First-principles data

Q: What does DFT-r2SCAN give for Co14Cu in P42/mnm?
A: The unit cell volume (30 atoms) is 328.2 Å³.

Q: What does DFT-r2SCAN give for tetragonal Y4Mg3Fe in P4/mmm, tetragonal?
A: The unit cell volume is 208.8 Å³ and the number of atoms in the cell is 8.

Q: What does DFT-r2SCAN give for rhombohedral HfSn3S6Se2 in R-3m, rhombohedral?
A: The unit cell volume (hexagonal axes) is 884.7 Å³ and the number of formula units Z is 3.

Task: estimate the DFT-r2SCAN result for Ge2N in P21.
Answer: unit cell volume (36 atoms) 654.8 Å³ and volume per atom 18.19 Å³

Q: What does DFT-r2SCAN give for Ir2B3 in C2/m?
A: The unit cell volume (20 atoms) is 202.8 Å³.

Task: estimate the PBE+U result for rhombohedral Mn3AsO4F3 in R3, rhombohedral.
Answer: unit cell volume (hexagonal axes, 33 atoms) 639.9 Å³

Q: What does DFT-r2SCAN give for tetragonal TiRu2O6 in I4/mmm, tetragonal?
A: The unit cell volume (Z = 2) is 165.8 Å³ and the volume per atom is 9.210 Å³.

Q: What does AM05 give for Ca3STe2 in P-3m1?
A: The unit cell volume is 169.9 Å³ and the number of formula units Z is 1.

Q: What does DFT-PBEsol give for triclinic ZnCd3P8 in P1, triclinic?
A: The unit cell volume (12 atoms) is 262.6 Å³.

Task: estimate the DFT-HSE06 result for cubic Cd4LaY in F-43m, cubic.
Answer: unit cell volume 608.8 Å³ and number of atoms in the cell 24

Q: What does SevenNet-0 (machine-learned potential) give for monoclinic Cu2In2SO3 in Cm, monoclinic?
A: The unit cell volume (Z = 2) is 240.9 Å³ and the volume per atom is 15.06 Å³.

Q: What does SevenNet-0 (machine-learned potential) give for monoclinic MgHg4Se2Te3 in C2/m, monoclinic?
A: The unit cell volume (20 atoms) is 540.0 Å³.

Q: What does DFT-r2SCAN give for Sc4InGaN2 in P-6m2?
A: The unit cell volume is 131.5 Å³, the number of formula units Z is 1 and the volume per atom is 16.44 Å³.

Q: What does DFT-r2SCAN give for YGa2 in P6/mmm?
A: The unit cell volume (3 atoms) is 62.46 Å³ and the volume per atom is 20.82 Å³.

Q: What does r2SCAN+D3(BJ) give for Y2PtGa2 in C2/m?
A: The unit cell volume is 420.3 Å³ and the number of formula units Z is 4.

Q: What does PET-OMAD-S (machine-learned potential) give for half-Heusler LiCdAs in F-43m, cubic?
A: The unit cell volume (Z = 4) is 242.3 Å³.